First-principles data

Ag6CdF12 (R-3) was studied in r2SCAN meta-GGA, where its magnetisation equals 0.17 T and its spin polarisation at Fermi level equals -100 %. Ni3Pt5 (Cmmm) was studied in r2SCAN meta-GGA, where its magnetisation equals 0.49 T and its spin polarisation at Fermi level equals -53 %. Within r2SCAN meta-GGA, Fe3Pd4Cu2 (C2/m) is found to have a magnetisation of 1.04 T and a spin polarisation at Fermi level of -48 %. Within r2SCAN+U+rVV10, Cs2MnCl5 (I4mm) is found to have a magnetisation of 0.18 T. calcium neptunate (CaNpO4) (C2/m) was studied in r2SCAN meta-GGA, where its magnetisation equals 0.15 T. Within r2SCAN+rVV10, KAgPuTeSe2 (P21/m) is found to have a magnetisation of 0.28 T and a spin polarisation at Fermi level of 86 %. YRhBi2 (I4/mmm) was studied in r2SCAN+rVV10, where its magnetisation equals 0.058 T and its spin polarisation at Fermi level equals 11 %. Ge2VI6 (C2/m) was studied in r2SCAN+U+rVV10, where its magnetisation equals 0.11 T. Within r2SCAN+U, In3MoO7 (P21) is found to have a magnetisation of 0.087 T. PuSnCl5 (P21/m) was studied in r2SCAN+rVV10, where its magnetisation equals 0.30 T. TiCr2Ni9 (P4/mmm) was studied in r2SCAN meta-GGA, where its magnetisation equals 0.40 T and its spin polarisation at Fermi level equals 82 %. Within r2SCAN+rVV10, europous bromide (EuBr2) (P4/n) is found to have a magnetisation of 0.89 T. Na3CrV2S6 (C2/m) was studied in r2SCAN meta-GGA, where its magnetisation equals 0.38 T. AcCr4Se8 (R-3m) was studied in r2SCAN+rVV10, where its magnetisation equals 0.40 T and its spin polarisation at Fermi level equals 75 %. Within r2SCAN meta-GGA, SrMg3Pd (Pm-3m) is found to have a magnetisation of 0.032 T and a spin polarisation at Fermi level of 31 %. Within r2SCAN+rVV10, Tl3U2PuSe6 (C2/m) is found to have a magnetisation of 0.36 T. Within r2SCAN+rVV10, Rb2YPuSe4 (P2/m) is found to have a magnetisation of 0.24 T. NbMnCoIr (Pmmm) was studied in r2SCAN meta-GGA, where its magnetisation equals 1.15 T and its spin polarisation at Fermi level equals 59 %. LiUTiS4 (Imma) was studied in r2SCAN meta-GGA, where its magnetisation equals 0.23 T and its spin polarisation at Fermi level equals 100 %. Within r2SCAN meta-GGA, MnAu5 (P4/mmm) is found to have a magnetisation of 0.48 T and a spin polarisation at Fermi level of -10 %. Ba4Zn3Ge (Pmm2) was studied in r2SCAN meta-GGA, where its magnetisation equals 0.016 T and its spin polarisation at Fermi level equals 6 %. Rb2U2ZrS6 (C2/m) was studied in r2SCAN+rVV10, where its magnetisation equals 0.22 T and its spin polarisation at Fermi level equals 100 %. Within r2SCAN+rVV10, InNbF5 (Imma) is found to have a magnetisation of 0.093 T. Within r2SCAN+rVV10, CsMnP2Se7 (C2) is found to have a magnetisation of 0.15 T and a spin polarisation at Fermi level of 100 %.